Simulation summary

[r²SCAN] K3MnN3 in No. 12: occupation n_3p per K atom = 6.0, normalized first moment of the occupied K 3p projected density of states about the VBM = -14.40 eV, occupation n_3d per Mn atom = 5.1, normalized first moment of the occupied Mn 3d projected density of states about the VBM = -3.64 eV, occupation n_2p per N atom = 4.2, normalized first moment of the occupied N 2p projected density of states about the VBM = -2.53 eV
[r²SCAN] NbO8Rb3 in No. 121: occupation n_4p per Rb atom = 6.0, normalized first moment of the occupied Rb 4p projected density of states about the VBM = -9.59 eV, occupation n_4d per Nb atom = 2.4, normalized first moment of the occupied Nb 4d projected density of states about the VBM = -3.72 eV, occupation n_2p per O atom = 4.5, normalized first moment of the occupied O 2p projected density of states about the VBM = -3.30 eV
[r²SCAN] CsIrO6Po in No. 74: occupation n_2p per O atom = 4.8, O 2p-band center vs. EF (occupied states) = -3.35 eV
[r²SCAN] Co10Ge5Mn4V in No. 166: occupation n_3d per V atom = 4.0, V 3d-band center vs. EF (occupied states) = -2.78 eV, occupation n_3d per Mn atom = 5.8, Mn 3d-band center vs. EF (occupied states) = -2.48 eV, occupation n_3d per Co atom = 8.0, Co 3d-band center vs. EF (occupied states) = -2.16 eV
[r²SCAN+U] Cu5Mn2O10 in P-1: occupation n_3d per Cu atom = 9.2, normalized first moment of the occupied Cu 3d projected density of states about the VBM = -3.50 eV, occupation n_3d per Mn atom = 4.8, normalized first moment of the occupied Mn 3d projected density of states about the VBM = -4.32 eV, occupation n_2p per O atom = 5.0, normalized first moment of the occupied O 2p projected density of states about the VBM = -3.47 eV
[r²SCAN] RbB6 in Pm-3m: occupation n_4p per Rb atom = 5.9, Rb 4p-band center vs. EF (occupied states) = -9.37 eV, occupation n_2p per B atom = 2.4, B 2p-band center vs. EF (occupied states) = -3.22 eV
[r²SCAN+U] CLiMnNaO7P in No. 4: occupation n_3d per Mn atom = 4.9, normalized first moment of the occupied Mn 3d projected density of states about the VBM = -3.73 eV, occupation n_2p per C atom = 1.4, normalized first moment of the occupied C 2p projected density of states about the VBM = -6.36 eV, occupation n_3p per P atom = 1.0, normalized first moment of the occupied P 3p projected density of states about the VBM = -5.94 eV
[r²SCAN] AmCs3O6Sb2 in No. 164: occupation n_5s per Sb atom = 1.3, normalized first moment of the occupied Sb 5s projected density of states about the VBM = -7.86 eV, occupation n_5p per Sb atom = 1.8, normalized first moment of the occupied Sb 5p projected density of states about the VBM = -4.36 eV, occupation n_2p per O atom = 5.0, normalized first moment of the occupied O 2p projected density of states about the VBM = -3.43 eV